{"compound": "WZ InAs", "method": "GFN1-xTB (tight binding)", "unit cell volume (4 atoms) [Å³]": 112.4, "volume per atom [Å³]": 28.10}